Calculated properties

* Cu2MgTiSe4 (I-42m): r²SCAN + spin-orbit coupling (remark: The undoped crystal's own electrons and holes change the coefficient by 10 μV/K or more up to 10¹⁸ per cm³ at 600 K and up to 10¹⁹ at 900 K, and the second set's often at heavier doping and lower temperature too. Those values hang on the gap, and on giving electrons and holes the same relaxation time. r2SCAN usually makes a gap too narrow. HSE06 gives these bands a gap of 1.71 eV) intrinsic electrical conductivity divided by the relaxation time at 600 K 0.0021 ×10¹⁸ per Ω m s, intrinsic electrical conductivity divided by the relaxation time at 900 K 0.064 ×10¹⁸ per Ω m s
* Cd2OS (Cm): r²SCAN + spin-orbit coupling (remark: The undoped crystal's own electrons and holes change the coefficient by 10 μV/K or more up to 10¹⁸ per cm³ at 600 K and up to 10¹⁹ at 900 K, and the second set's often at heavier doping and lower temperature too. Those values, of which some even have their sign reversed, hang on the gap, and on giving electrons and holes the same relaxation time. r2SCAN usually makes a gap too narrow. HSE06 gives these bands a gap of 1.19 eV) smallest eigenvalue of the σ/τ tensor at zero doping and 300 K 4.2e-05 ×10¹⁸ per Ω m s, smallest eigenvalue of the σ/τ tensor at zero doping and 600 K 0.026 ×10¹⁸ per Ω m s, smallest eigenvalue of the σ/τ tensor at zero doping and 900 K 0.27 ×10¹⁸ per Ω m s
* HfRhBi (F-43m): HSE06 + spin-orbit coupling intrinsic electrical conductivity divided by the relaxation time at 600 K 0.0023 ×10¹⁸ per Ω m s, intrinsic electrical conductivity divided by the relaxation time at 900 K 0.051 ×10¹⁸ per Ω m s
* 2H-copper indium oxide: r²SCAN + spin-orbit coupling (remark: The undoped crystal's own electrons and holes change the coefficient by 10 μV/K or more up to 10¹⁹ per cm³ at 600 K and up to 10²⁰ at 900 K, and the second set's often at heavier doping and lower temperature too. Those values, of which some even have their sign reversed, hang on the gap, and on giving electrons and holes the same relaxation time. r2SCAN usually makes a gap too narrow. HSE06 gives these bands a gap of 1.68 eV) intrinsic electrical conductivity divided by the relaxation time at 600 K 0.025 ×10¹⁸ per Ω m s, intrinsic electrical conductivity divided by the relaxation time at 900 K 0.36 ×10¹⁸ per Ω m s
* Cu3TaSe2S2 (Cmm2): r²SCAN + spin-orbit coupling ratio of a-axis electrical conductivity to relaxation time at 900 K without doping 0.00012 ×10¹⁸ per Ω m s, conductivity-to-relaxation-time ratio (undoped, b direction, 900 K) 0.00012 ×10¹⁸ per Ω m s, intrinsic c-axis conductivity per unit relaxation time (σ_c/τ) at T = 900 K 0.00011 ×10¹⁸ per Ω m s
* rhombohedral HgIn4As4Se (R3m, No. 160): r²SCAN + spin-orbit coupling (remark: The undoped crystal's own electrons and holes change the coefficient by 10 μV/K or more up to 10¹⁹ per cm³ at 300 K, up to 10¹⁹ at 600 K and up to 10²⁰ at 900 K, and the second set's often at heavier doping and lower temperature too. Those values, of which some even have their sign reversed, hang on the gap, and on giving electrons and holes the same relaxation time. r2SCAN can close a real gap) ratio of a-axis electrical conductivity to relaxation time at 600 K without doping 1.1 ×10¹⁸ per Ω m s, ratio of a-axis electrical conductivity to relaxation time at 900 K without doping 2.1 ×10¹⁸ per Ω m s, intrinsic c-axis conductivity per unit relaxation time (σ_c/τ) at room temperature 0.29 ×10¹⁸ per Ω m s, intrinsic c-axis conductivity per unit relaxation time (σ_c/τ) at T = 600 K 0.92 ×10¹⁸ per Ω m s, intrinsic c-axis conductivity per unit relaxation time (σ_c/τ) at T = 900 K 1.8 ×10¹⁸ per Ω m s
* trigonal Sn3As2S6 (P-3, No. 147): r²SCAN + spin-orbit coupling (remark: The undoped crystal's own electrons and holes change the coefficient by 10 μV/K or more up to 10¹⁸ per cm³ at 600 K and up to 10¹⁹ at 900 K, and the second set's often at heavier doping and lower temperature too. Those values hang on the gap, and on giving electrons and holes the same relaxation time. r2SCAN usually makes a gap too narrow. HSE06 gives these bands a gap of 0.76 eV) intrinsic electrical conductivity divided by the relaxation time at room temperature 0.00029 ×10¹⁸ per Ω m s, intrinsic electrical conductivity divided by the relaxation time at 600 K 0.086 ×10¹⁸ per Ω m s, intrinsic electrical conductivity divided by the relaxation time at 900 K 0.68 ×10¹⁸ per Ω m s
* orthorhombic Pd3S (Cmcm, No. 63): r²SCAN + spin-orbit coupling (remark: The undoped crystal's own electrons and holes change the coefficient by 10 μV/K or more up to 10²¹ per cm³ at 300 K, up to 10²¹ at 600 K and up to 10²¹ at 900 K, and the second set's often at heavier doping and lower temperature too. Those values, of which some even have their sign reversed, hang on the overlap, and on giving electrons and holes the same relaxation time. r2SCAN can close a real gap. HSE06 gives these bands no gap) ratio of a-axis electrical conductivity to relaxation time at room temperature without doping 250 ×10¹⁸ per Ω m s, ratio of a-axis electrical conductivity to relaxation time at 600 K without doping 250 ×10¹⁸ per Ω m s, ratio of a-axis electrical conductivity to relaxation time at 900 K without doping 250 ×10¹⁸ per Ω m s, conductivity-to-relaxation-time ratio (undoped, b direction, 300 K) 77 ×10¹⁸ per Ω m s, conductivity-to-relaxation-time ratio (undoped, b direction, 600 K) 97 ×10¹⁸ per Ω m s, conductivity-to-relaxation-time ratio (undoped, b direction, 900 K) 120 ×10¹⁸ per Ω m s
* K2AuP (Cmcm): r²SCAN + spin-orbit coupling (remark: The undoped crystal's own electrons and holes change the coefficient by 10 μV/K or more up to 10¹⁹ per cm³ at 900 K, and the second set's often at heavier doping and lower temperature too. Those values hang on the gap, and on giving electrons and holes the same relaxation time. r2SCAN usually makes a gap too narrow. HSE06 gives these bands a gap of 1.41 eV) ratio of a-axis electrical conductivity to relaxation time at 600 K without doping 0.00017 ×10¹⁸ per Ω m s, ratio of a-axis electrical conductivity to relaxation time at 900 K without doping 0.0081 ×10¹⁸ per Ω m s, conductivity-to-relaxation-time ratio (undoped, b direction, 600 K) 0.00018 ×10¹⁸ per Ω m s, conductivity-to-relaxation-time ratio (undoped, b direction, 900 K) 0.0080 ×10¹⁸ per Ω m s, intrinsic c-axis conductivity per unit relaxation time (σ_c/τ) at T = 600 K 0.00091 ×10¹⁸ per Ω m s, intrinsic c-axis conductivity per unit relaxation time (σ_c/τ) at T = 900 K 0.049 ×10¹⁸ per Ω m s
* tetragonal Ta4Ir5Sb5 (I-4, No. 82): HSE06 + spin-orbit coupling ratio of a-axis electrical conductivity to relaxation time at 900 K without doping 0.00069 ×10¹⁸ per Ω m s, intrinsic c-axis conductivity per unit relaxation time (σ_c/τ) at T = 900 K 0.0015 ×10¹⁸ per Ω m s
* SrPtGe3 (I4mm): HSE06 + spin-orbit coupling ratio of a-axis electrical conductivity to relaxation time at room temperature without doping 510 ×10¹⁸ per Ω m s, ratio of a-axis electrical conductivity to relaxation time at 600 K without doping 520 ×10¹⁸ per Ω m s, ratio of a-axis electrical conductivity to relaxation time at 900 K without doping 520 ×10¹⁸ per Ω m s, intrinsic c-axis conductivity per unit relaxation time (σ_c/τ) at room temperature 370 ×10¹⁸ per Ω m s, intrinsic c-axis conductivity per unit relaxation time (σ_c/τ) at T = 600 K 370 ×10¹⁸ per Ω m s, intrinsic c-axis conductivity per unit relaxation time (σ_c/τ) at T = 900 K 370 ×10¹⁸ per Ω m s
* trigonal W3MoSe6S2 (P3m1, No. 156): r²SCAN + spin-orbit coupling (remark: The undoped crystal's own electrons and holes change the coefficient by 10 μV/K or more up to 10¹⁸ per cm³ at 600 K and up to 10¹⁹ at 900 K, and the second set's often at heavier doping and lower temperature too. Those values, of which some even have their sign reversed, hang on the gap, and on giving electrons and holes the same relaxation time. r2SCAN usually makes a gap too narrow. HSE06 gives these bands a gap of 0.78 eV) intrinsic electrical conductivity divided by the relaxation time at room temperature 4.5e-05 ×10¹⁸ per Ω m s, intrinsic electrical conductivity divided by the relaxation time at 600 K 0.026 ×10¹⁸ per Ω m s, intrinsic electrical conductivity divided by the relaxation time at 900 K 0.25 ×10¹⁸ per Ω m s
* monoclinic AgAlP2Se6 (C2, No. 5): r²SCAN + spin-orbit coupling electrical conductivity per relaxation time σ/τ of the undoped material in its most conductive direction at 900 K 0.00072 ×10¹⁸ per Ω m s, undoped σ/τ along the second-best conducting axis at 900 K 0.00068 ×10¹⁸ per Ω m s, smallest eigenvalue of the σ/τ tensor at zero doping and 900 K 0.00022 ×10¹⁸ per Ω m s
* Cs2Se3 (Cmc21): r²SCAN + spin-orbit coupling (remark: The undoped crystal's own electrons and holes change the coefficient by 10 μV/K or more up to 10¹⁹ per cm³ at 900 K, and the second set's often at heavier doping and lower temperature too. Those values, of which some even have their sign reversed, hang on the gap, and on giving electrons and holes the same relaxation time. r2SCAN usually makes a gap too narrow. HSE06 gives these bands a gap of 1.63 eV) intrinsic electrical conductivity divided by the relaxation time at 600 K 0.00059 ×10¹⁸ per Ω m s, intrinsic electrical conductivity divided by the relaxation time at 900 K 0.028 ×10¹⁸ per Ω m s
* tetragonal Tm2CdGe2 (P4/mbm, No. 127): HSE ratio of a-axis electrical conductivity to relaxation time at room temperature without doping 190 ×10¹⁸ per Ω m s, ratio of a-axis electrical conductivity to relaxation time at 600 K without doping 190 ×10¹⁸ per Ω m s, ratio of a-axis electrical conductivity to relaxation time at 900 K without doping 190 ×10¹⁸ per Ω m s, intrinsic c-axis conductivity per unit relaxation time (σ_c/τ) at room temperature 280 ×10¹⁸ per Ω m s, intrinsic c-axis conductivity per unit relaxation time (σ_c/τ) at T = 600 K 280 ×10¹⁸ per Ω m s, intrinsic c-axis conductivity per unit relaxation time (σ_c/τ) at T = 900 K 280 ×10¹⁸ per Ω m s
* BaCu2P4 (Fddd): HSE06 + spin-orbit coupling intrinsic electrical conductivity divided by the relaxation time at room temperature 13 ×10¹⁸ per Ω m s, intrinsic electrical conductivity divided by the relaxation time at 600 K 15 ×10¹⁸ per Ω m s, intrinsic electrical conductivity divided by the relaxation time at 900 K 18 ×10¹⁸ per Ω m s